First-principles data

formula, symmetry, theory, remark, result
C15 Pt2La, -, DFT (r2SCAN), -, volume of the unit cell 478.5 Å³; number of atoms in the cell 24
Ti3CuAl2, P4/mmm, hybrid DFT (HSE06), -, volume of the unit cell 92.42 Å³; number of formula units Z 1
CsAlH4 (cesium alanate), I-4m2, MACE-MPA-0 (machine-learned potential), -, volume of the unit cell 225.6 Å³; number of atoms in the cell 12; volume per atom 18.80 Å³
NiSi3P4, I-42m, DFT-PBE, -, volume of the unit cell (16 atoms) 284.2 Å³
rock-salt NbC, Fm-3m, DFT-PBEsol, -, volume of the unit cell 88.01 Å³; number of atoms in the cell 8; volume per atom 11.00 Å³
Zn2Pd4Sr3, C2/m, DFT (r2SCAN), -, volume of the unit cell 409.9 Å³; number of formula units Z 2; volume per atom 22.77 Å³
PdFe5Mn2, Imm2, MACE-MPA-0 (machine-learned potential), not the ground state, volume of the unit cell (Z = 2) 187.8 Å³
WPSb, Cmc21, PET-OMat-S (machine-learned potential), -, volume of the unit cell (12 atoms) 223.6 Å³
GaS (gallium(II) sulfide), R-3m, r2SCAN+D3(BJ)-ATM, -, volume of the unit cell (hexagonal axes) 260.9 Å³; number of formula units Z 6
Sn3Si3N8, C2, DFT (r2SCAN), -, volume of the unit cell 338.6 Å³; number of formula units Z 2
HfSiN2O, Cc, MACE-MPA-0 (machine-learned potential), -, volume of the unit cell (20 atoms) 304.0 Å³
LiGaAs4, F222, r2SCAN+rVV10, -, volume of the unit cell (24 atoms) 529.9 Å³; volume per atom 22.08 Å³
Ga2CuPSe2, I-4m2, hybrid DFT (HSE06), -, volume of the unit cell 258.5 Å³; number of atoms in the cell 12
Mg4Ca2Eu5Ba, I4/mmm, DFT (r2SCAN), -, volume of the unit cell 910.8 Å³; number of atoms in the cell 24
Ti3ScN3, Cm, DFT (r2SCAN), -, volume of the unit cell (14 atoms) 159.6 Å³
CaPbSn2O6, Fm-3m, DFT-PBEsol, -, volume of the unit cell 531.7 Å³; number of formula units Z 4
YB, Cmcm, DFT (r2SCAN), -, volume of the unit cell (16 atoms) 293.0 Å³
Ba5Pu2O12, P-1, r2SCAN+U, -, volume of the unit cell 364.0 Å³; number of formula units Z 1
NiRaO3, P63/mmc, r2SCAN+U, -, volume of the unit cell 139.9 Å³; number of formula units Z 2; volume per atom 13.99 Å³
Ca2Pt3Rh, R-3m, optB86b-vdW, -, volume of the unit cell (hexagonal axes) 330.3 Å³; number of atoms in the cell 18
Ga2S5, C2/m, r2SCAN+D3(BJ), -, volume of the unit cell 298.0 Å³; number of formula units Z 2; volume per atom 21.29 Å³
AlB2-type chromium diboride, -, vdW-DF2, -, volume of the unit cell 23.82 Å³; number of formula units Z 1
ordered Mg0.4Zn0.6S0.2Te0.8, R3m, DFT (LDA), -, volume of the unit cell (hexagonal axes) 828.7 Å³; number of atoms in the cell 30; volume per atom 27.62 Å³
KCu2Te2, I4/mmm, DFT (r2SCAN), -, volume of the unit cell 257.7 Å³; number of formula units Z 2
ordered ZnS0.2Se0.4Te0.4, R3m, Stillinger-Weber (force field), -, volume of the unit cell (hexagonal axes) 737.4 Å³; number of atoms in the cell 30; volume per atom 24.58 Å³
HfPdBi, I4mm, DFT-PBE, -, volume of the unit cell 133.7 Å³; number of atoms in the cell 6
Ag2SrBaPAs, Imm2, DFT (r2SCAN), -, volume of the unit cell 615.2 Å³; number of formula units Z 4
HgCdAgBSe4, I-4, DFT (r2SCAN), -, volume of the unit cell (Z = 2) 384.4 Å³
HgF2 (mercuric fluoride), Fm-3m, DFT-PBEsol, -, volume of the unit cell 170.8 Å³; number of formula units Z 4
Zn8Mg30Li2O39, Cmmm, DFT (r2SCAN), -, volume of the unit cell 1498 Å³; number of atoms in the cell 158
Ag3Pt, Pm-3m, DFT (r2SCAN), -, volume of the unit cell (4 atoms) 66.56 Å³
Sn6AgCu, R-3, DFT (r2SCAN), -, "volume of the unit cell (hexagonal axes, 24 atoms) 590.8 Å³"